CuAl<sub>2</sub>S<sub>4</sub> (Fd-3m) was studied in DFT-r2SCAN, where its average Bader volume per Cu atom equals 13.4 Å³, its average Bader volume per Al atom equals 4.5 Å³ and its average Bader volume per S atom equals 24.7 Å³.

In the lab, GaAs (F-43m) shows a thermal conductivity of 46 W/(m K) (typical value). Within Boltzmann equation in r2SCAN, 2H-GaAs (temperature: 300) is found to have an avg. lattice thermal conductivity (LTC) at 300 K with the r2SCAN meta-GGA of 37.9 W/(m K), a κ<sub>lat</sub> along the lowest-conductivity axis (T = 300 K, BTE, r²SCAN) of 36.59 W/(m K), a lattice thermal conductivity anisotropy ratio κ<sub>max</sub>/κ<sub>min</sub> at 300 K (BTE, r2SCAN) of 1.05, an average frequency-normalised phonon linewidth at 300 K (Boltzmann transport, r2SCAN) of 0.48 % and a coherence fraction κ<sub>C</sub>/(κ<sub>P</sub> + κ<sub>C</sub>) at 300 K from r2SCAN BTE calculations of 0.09 %.

SrCa2SSe2 (Immm) (-2.4% biaxial strain in the (001) plane) was studied in DFT (LDA), where its wavenumber of the lowest-lying optical phonon at the Brillouin zone centre (negative if imaginary) equals 111.1 cm⁻¹.

Within r2SCAN shifted to the HSE06 gap, Sn$_{2}$Mg$_{2}$K$_{3}$Rb (Pm) is found to have a calculated onset–gap separation (E<sub>onset</sub> − E<sub>gap</sub>) of 0.37 eV, a photon energy at which the direct absorption coefficient reaches 10 μm⁻¹ of 1.46 eV, an α at 589 nm (direct transitions only) of 66 per μm and an ideal solar cell efficiency η (thickness L = 0.5 μm, direct absorption) of 9.2 %.

Within r2SCAN+U+rVV10 and HSE06, nchwaningite (Mn<sub>2</sub>SiO<sub>3</sub>(OH)<sub>2</sub>·H<sub>2</sub>O) is found to have a maximum squared thickness-shear coupling factor of 2.0 %, a highest transverse thin-film piezoelectric coefficient e<sub>31</sub>,f of 0.27 C/m2 and a maximum energy harvesting figure of merit of 1.0 GPa.

Pd<sub>6</sub>Cu<sub>2</sub>Ge (C2/m) was studied in DFT-r2SCAN, where its Fermi-level DOS projected onto Pd 4d orbitals (per eV per Pd atom) equals 0.39, its Fermi-level DOS projected onto Cu 3d orbitals (per eV per Cu atom) equals 0.14, its Fermi-level DOS projected onto Ge 4s orbitals (per eV per Ge atom) equals 0.096 and its Fermi-level DOS projected onto Ge 4p orbitals (per eV per Ge atom) equals 0.28.

amorphous Ge<sub>0.26</sub>Sb<sub>0.21</sub>Te<sub>0.23</sub>Se<sub>0.3</sub> was studied in r2SCAN with HSE06's shift (remark: a learned potential made the glass), where its refractive index (1550 nm) equals 4.135.

MgMo<sub>2</sub>O<sub>2</sub>(PO<sub>4</sub>)<sub>2</sub> (P-1) was studied in r2SCAN+U, where its highest lattice vibrational frequency equals 1213 cm⁻¹, its highest Γ-point LO phonon wavenumber equals 1193 cm⁻¹, its average phonon frequency equals 475 cm⁻¹, its Debye temperature from the mean phonon frequency equals 912 K, its widest phononic band gap equals 201 cm⁻¹ and its phonon zero-point energy E<sub>ZP</sub> equals 88.4 meV atom⁻¹.

Within r2SCAN+rVV10, yttrium dihydride (111) on a titanium carbide (100) substrate is found to have a work of separation W<sub>sep</sub> of 2.04 J m-2, a closest atomic contact across the interface of 1.97 Å and a work function difference (YH<sub>2</sub> minus TiC) of -1.64 eV.

Within r2SCAN+rVV10, Ba4BiSbO (I4mm) is found to have a compression modulus of 35 GPa.

PbPaCl<sub>6</sub> (P-31c) was studied in r2SCAN+rVV10, where its electron eff. mass (ab plane) equals 5.0 m₀ and its electron mass parallel to the c-axis equals 4.9 m₀.

Sc<sub>3</sub>Pt<sub>2</sub>Si<sub>4</sub> (C2/m) was studied in DFT-r2SCAN, where its E<sub>f</sub> equals -1.02 eV/atom.

In the lab, SrTiO3 (Pm-3m) shows a formation enthalpy of -1680.7 kJ/mol (298 K). Within PET-MAD (a learned potential that was trained on r2SCAN), at its own relaxed structure and not DFT's, cubic SrTiO<sub>3</sub> is found to have an E<sub>f</sub> of -3.47 eV/atom.

Within DFT-HSE06, BaBiSe<sub>2</sub>F (P4/nmm) (+1% uniaxial strain along [110]) is found to have a m<sub>e</sub>* of 0.15 m₀.

Within DFT-r2SCAN, Zr4BiAsP2 (P-6m2) is found to have a d<sub>NN</sub>(Zr–P) of 2.59 Å, a d<sub>NN</sub>(Zr–As) of 2.81 Å and a d<sub>NN</sub>(Zr–Bi) of 3.03 Å.

Within DFT-r2SCAN, HfNi<sub>2</sub>Si<sub>2</sub> (I4/mmm) (+0.5% uniaxial strain along [110]) is found to have a unit-cell parameter a of 3.731 Å, a lattice constant c of 9.583 Å, a density of 8.766 g/cm³, an average nearest-neighbor distance of 2.370 Å, a shortest Si–X distance (X in the first shell) of 2.244 Å and a longest center-to-vertex distance in the Si coordination polyhedron of 2.295 Å.

Within DFT-r2SCAN, ScNiAs<sub>2</sub> (I4/mmm) is found to have a scandium 3d occupation number per atom of 1.9, an occupied Sc 3d band center relative to the Fermi level of -2.63 eV, a nickel 3d occupation number per atom of 8.8, an occupied Ni 3d band center relative to the Fermi level of -2.46 eV, an arsenic 4s occupation number per atom of 1.7 and an occupied As 4s band center relative to the Fermi level of -11.51 eV.

NbCr<sub>2</sub>Si<sub>6</sub> (C222) was studied in DFT-r2SCAN, where its shear modulus G equals 155 GPa, its Young's modulus E equals 364 GPa, its Poisson's ratio σ equals 0.17, its density equals 5.30 g/cm³, its incompressibility K equals 184 GPa and its universal elastic anisotropy index equals 0.02.

Within DFT-r2SCAN, the (10-11) surface of NiAs-type PtSn (P63/mmc) (ending in half a plane of Pt over Sn) is found to have a work function Φ of 4.69 eV.

SrSi(BO3)2 (R-3) (at 300 K) was studied in DFT-r2SCAN, where its median mean free path of heat-carrying phonons equals 32 nm, its median velocity of the phonons responsible for heat conduction equals 4.1 km/s and its median heat-carrier lifetime equals 8.8 ps.

tavorite V(PO<sub>4</sub>)F was studied in r2SCAN+U, where its average frequency weighted by the V partial VDOS equals 332 cm⁻¹, its average frequency weighted by the P partial VDOS equals 626 cm⁻¹, its average frequency weighted by the O partial VDOS equals 518 cm⁻¹ and its average frequency weighted by the F partial VDOS equals 323 cm⁻¹.

Within DFT-r2SCAN, Sc<sub>8</sub>TiGa<sub>2</sub> (C2/m) is found to have a density of 3.77 g/cm³.

Zn<sub>4</sub>(P<sub>2</sub>S<sub>6</sub>)<sub>3</sub> (C2/m) (at 300 K) was studied in r2SCAN+rVV10, where its κ<sub>L</sub>,a equals 1.4 W/(m K), its κ<sub>L</sub> along b equals 2.3 W/(m K) and its κ<sub>L</sub>,c equals 0.88 W/(m K).

Within diffusion Monte Carlo on cohesion (with LDA's fixed nodes), byströmite (MgSb<sub>2</sub>O<sub>6</sub>) is found to have a DMC cohesive energy of 4.68 eV/atom.